MS2 run on MoW2 (Immm) finished: density of states within about 0.2 eV of the Fermi level = 0.729 states/eV per atom, mean Fermi velocity = 6.741 10⁵ m/s
DFT-PBEsol run on Mo1 Si1 W1 (No. 216) finished: density of states within about 0.2 eV of the Fermi level = 0.729 states/eV per atom, mean Fermi velocity = 5.050 10⁵ m/s
PW91 run on O6 Pb1 Sc2 Sr1 (No. 123), under an applied pressure of 6 GPa finished: density of states within about 0.2 eV of the Fermi level = 0.953 states/eV per atom
rVV10 run on Ba2 N1 (No. 166), (0001) in-plane biaxial strain of +1% finished: density of states within about 0.2 eV of the Fermi level = 0.645 states/eV per atom, mean Fermi velocity = 2.765 10⁵ m/s
RPBE+SOC run on WC-type NbN (P-6m2) finished: density of states within about 0.2 eV of the Fermi level = 0.110 states/eV per atom
DFT (LDA) run on Ni1 Ru1 (No. 166), lattice fixed to that of NiFe finished: density of states within about 0.2 eV of the Fermi level = 1.136 states/eV per atom, mean Fermi velocity = 4.089 10⁵ m/s, largest spin moment on one atom = 0.000 μB
PBE+rVV10L run on Ni1 Pd1 Si2 (No. 31) finished: density of states within about 0.2 eV of the Fermi level = 0.291 states/eV per atom
DFT-PBEsol run on V2TaNbC4 (P4/mmm) finished: density of states within about 0.2 eV of the Fermi level = 0.497 states/eV per atom, shear modulus (Hill average) = 216.9 GPa, Young's modulus (Hill average) = 531.3 GPa, elastic constant C11 = 609.0 GPa, elastic constant C12 = 226.1 GPa, elastic constant C13 = 129.1 GPa
DFT-PBEsol run on gamma-TiAl, under biaxial strain of +3% in the (001) plane, other dimensions fixed finished: density of states within about 0.2 eV of the Fermi level = 0.945 states/eV per atom, mean Fermi velocity = 3.599 10⁵ m/s, Drude plasma energy (mean over directions) = 4.684 eV, Drude plasma energy (in the basal plane) = 4.844 eV, Drude plasma energy (along c) = 4.346 eV, resistivity times mean free path, ρλ (mean over directions) = 9.107 10⁻¹⁶ Ω m²
DFT-PBE run on Na (Im-3m) finished: density of states within about 0.2 eV of the Fermi level = 0.455 states/eV per atom, mean Fermi velocity = 10.70 10⁵ m/s
DFT-PBEsol run on Cu1 Nb1 (No. 194) (remark: doubtful) finished: density of states within about 0.2 eV of the Fermi level = 0.595 states/eV per atom
PBE+SOC run on Si2 W1, thin film exposing the (001) face, approximately 12 Å thick, with Ge on the outermost Si sites finished: density of states within about 0.2 eV of the Fermi level = 0.626 states/eV per atom
DFT-r2SCAN run on γ-MoC (No. 187) finished: density of states within about 0.2 eV of the Fermi level = 0.196 states/eV per atom, mean Fermi velocity = 5.789 10⁵ m/s, Drude plasma energy (mean over directions) = 4.166 eV, Drude plasma energy (in the basal plane) = 4.340 eV, Drude plasma energy (along c) = 3.794 eV, resistivity times mean free path, ρλ (mean over directions) = 17.27 10⁻¹⁶ Ω m²
DFT (LDA) run on Co2 Hf1 Si2 (No. 139) finished: density of states within about 0.2 eV of the Fermi level = 0.485 states/eV per atom
DFT-PBEsol run on fluorite-type CoSi2 (Fm-3m) finished: density of states within about 0.2 eV of the Fermi level = 0.337 states/eV per atom, mean Fermi velocity = 7.619 10⁵ m/s, Drude plasma energy (mean over directions) = 6.470 eV, resistivity times mean free path, ρλ (mean over directions) = 9.201 10⁻¹⁶ Ω m²; vs experiment: plasma energy = 5.8 eV (optical)
DFT (LDA) run on In1 Sb1 (No. 59), (100) in-plane biaxial strain of +1% finished: density of states within about 0.2 eV of the Fermi level = 0.647 states/eV per atom, mean Fermi velocity = 7.954 10⁵ m/s